Simulation summary

Task: estimate the r²SCANh result for MgBe7Cd8Sn16P32 (P-4).
Answer: total magnetization 0.00 μB per formula unit

Q: What does r²SCAN+rVV10 give for Si3BP5 (P3m1)?
A: The total magnetization is 0.00 μB per formula unit.

Task: estimate the r²SCAN result for barium bismuth oxide (Ba13Bi11O36) (P-1).
Answer: total magnetization 0.00 μB per formula unit

Task: estimate the optB86b-vdW result for MnPd intermetallic (Pm-3m) (remark: not the ground state).
Answer: total magnetization 4.44 μB per formula unit

Q: What does r²SCAN give for Ba2SeCl3 (I4/mmm)?
A: The total magnetization is 0.00 μB per formula unit.

Task: estimate the GGA-PBEsol result for Re5RuB2 (Amm2).
Answer: total magnetization 0.00 μB per formula unit

Q: What does r²SCAN+U give for aluminum vanadium oxide (Al3VO6) (R3)?
A: The total magnetization is 0.00 μB per formula unit.

Q: What does r²SCAN+rVV10 give for calcium bromide (CaBr2) (P2_1/c)?
A: The total magnetization is 0.00 μB per formula unit.

Task: estimate the r²SCAN result for TlHfF7 (P42nm).
Answer: total magnetization 0.00 μB per formula unit

Q: What does GGA-PBEsol give for Mn4CoCu7Al4 intermetallic (P-43m) (remark: another spin order may be lower)?
A: The total magnetization is 14.02 μB per formula unit.

Q: What does WC give for CoCu3Al intermetallic (I4mm) (remark: another spin order may be lower)?
A: The total magnetization is 1.27 μB per formula unit.

Q: What does r²SCAN give for Sr3MgGe2O8 (C2/c)?
A: The total magnetization is 0.00 μB per formula unit.

Task: estimate the LDA+U result for PuOF (P4/nmm) (remark: other calculations of this phase find no net moment).
Answer: total magnetization 5.00 μB per formula unit

Task: estimate the r²SCAN result for SnTaNF4 (P4).
Answer: total magnetization 0.00 μB per formula unit

Q: What does r²SCAN give for Mn3Co3Ga2 intermetallic (Pmmm) (remark: the magnetic order is undecided)?
A: The total magnetization is 15.4 μB per formula unit.

Q: What does r²SCAN+U give for lithium zinc nickel fluoride (LiZnNiF6) (P4_2nm) (remark: the magnetic order is undecided)?
A: The total magnetization is 1.00 μB per formula unit.